Calculated properties

With r²SCAN+U+rVV10, we obtain for Ti3TeCl7 (P3m1, no. 156) an average QTAIM charge of Ti of 1.80 e, an average QTAIM charge of Te of -0.71 e and an average QTAIM charge of Cl of -0.67 e.
With r²SCAN+rVV10, we obtain for Pb2SnCl8 (C2/m, no. 12) an average QTAIM charge of Pb of 1.39 e, an average QTAIM charge of Sn of 2.15 e and an average QTAIM charge of Cl of -0.61 e.
Calculations on CoRuAlGe (F-43m, no. 216) with r2SCAN yield an average QTAIM charge of Co of -0.56 e, an average QTAIM charge of Ru of -1.65 e, an average QTAIM charge of Al of 2.08 e and an average QTAIM charge of Ge of 0.14 e.
Calculations on Ba3Sr3Sb4As2 (P-62m, no. 189) with r²SCAN+rVV10 yield an average QTAIM charge of Ba of 1.27 e, an average QTAIM charge of Sr of 1.42 e, an average QTAIM charge of Sb of -1.34 e and an average QTAIM charge of As of -1.37 e.
With r2SCAN, we obtain for Mn3Ni3Sn2 (R3m, no. 160) an average QTAIM charge of Mn of 0.50 e, an average QTAIM charge of Ni of -0.49 e and an average QTAIM charge of Sn of -0.01 e.
Calculations on Mg4Pd2Cu (R-3m) with r2SCAN yield an average QTAIM charge of Mg of 1.51 e, an average QTAIM charge of Pd of -2.56 e and an average QTAIM charge of Cu of -0.95 e.
Calculations on Sc4SiSb (P21/m, no. 11) with r2SCAN yield an average QTAIM charge of Sc of 1.19 e, an average QTAIM charge of Si of -2.40 e and an average QTAIM charge of Sb of -2.08 e.
With r2SCAN, we obtain for CsHgPdF5 (Imma, no. 74) an average QTAIM charge of Cs of 0.94 e, an average QTAIM charge of Hg of 1.33 e, an average QTAIM charge of Pd of 1.09 e and an average QTAIM charge of F of -0.67 e.
With r2SCAN, we obtain for Sc2Pt4GaAl (P-3m1) an average QTAIM charge of Sc of 1.72 e, an average QTAIM charge of Pt of -1.52 e, an average QTAIM charge of Ga of 0.64 e and an average QTAIM charge of Al of 1.98 e.
With r2SCAN, we obtain for Pd8Ga2Sn (Immm, no. 71) an average QTAIM charge of Pd of -0.27 e, an average QTAIM charge of Ga of 0.65 e and an average QTAIM charge of Sn of 0.88 e.
With r2SCAN, we obtain for Tb6Al3Si (I4/mcm, no. 140) an average QTAIM charge of Tb of 1.22 e, an average QTAIM charge of Al of -1.75 e and an average QTAIM charge of Si of -2.05 e.
With r2SCAN, we obtain for HoCuPb (P63mc, no. 186) an average QTAIM charge of Ho of 1.53 e, an average QTAIM charge of Cu of -0.53 e and an average QTAIM charge of Pb of -1.01 e.